Simulation summary

compound, symmetry, functional, net magnetic moment μ [μ_B/atom]
PdIn, Fm-3m, r²SCAN, 0.00